Computed values

Compound	Symmetry	System	Functional	Result
TaRuCoNi	Pmmm	-	HSE	electronic DOS in a window of about ±0.2 eV centered on the Fermi energy 0.286 states/eV per atom; spin polarization P close to the Fermi level -39.55 %; maximum atom-resolved spin moment 1.791 μ_B
wolfram	P6/mmm	-	N12-SX	electronic DOS in a window of about ±0.2 eV centered on the Fermi energy 0.868 states/eV per atom; Fermi-surface average of v$_{F}$ 5.368 10⁵ m/s
B27 titanium monosilicide	-	-	vdW-DF2	electronic DOS in a window of about ±0.2 eV centered on the Fermi energy 0.356 states/eV per atom
BaAuZn$_{2}$Sn	I4mm	-	LDA	electronic DOS in a window of about ±0.2 eV centered on the Fermi energy 0.407 states/eV per atom
TaNbW$_{2}$	Fm$\bar{3}$m	-	HSE	electronic DOS in a window of about ±0.2 eV centered on the Fermi energy 0.622 states/eV per atom; Fermi-surface average of v$_{F}$ 7.930 10⁵ m/s
TiZrTaSe6	P3m1	+0.75% biaxial strain in the (0001) plane	optB88-vdW	electronic DOS in a window of about ±0.2 eV centered on the Fermi energy 0.409 states/eV per atom
InAl$_{2}$NAs$_{2}$	Cm	-	BLYP	electronic DOS in a window of about ±0.2 eV centered on the Fermi energy 0.058 states/eV per atom
ScTi3	Cmcm	(001) surface, 9.3 Å film	GGA-PBEsol	electronic DOS in a window of about ±0.2 eV centered on the Fermi energy 1.487 states/eV per atom
Au2CuAl	Cmmm	on the lattice of Pd2CuAl	r2SCAN+SOC	electronic DOS in a window of about ±0.2 eV centered on the Fermi energy 0.246 states/eV per atom; Fermi-surface average of v$_{F}$ 10.90 10⁵ m/s
RuGaO$_{4}$	-	(001) surface slab, ~8 Å thick ({101} of the parent tetragonal lattice)	GGA-PBEsol	electronic DOS in a window of about ±0.2 eV centered on the Fermi energy 0.491 states/eV per atom; spin polarization P close to the Fermi level -15.95 %; maximum atom-resolved spin moment 0.585 μ_B
SrLaPt$_{2}$P$_{2}$	P$\bar{3}$m1	-	r²SCAN	electronic DOS in a window of about ±0.2 eV centered on the Fermi energy 0.197 states/eV per atom; polarization-averaged intraband plasma energy 3.804 eV; in-plane Drude plasma frequency 4.635 eV; c-axis Drude plasma frequency 0.662 eV; orientation-averaged ρλ product 27.11 10⁻¹⁶ Ω m²; resistivity–mean free path product in the basal plane 18.25 10⁻¹⁶ Ω m²
Au$_{2}$HgSnTeSe$_{3}$	Cm	-	AM05	electronic DOS in a window of about ±0.2 eV centered on the Fermi energy 0.112 states/eV per atom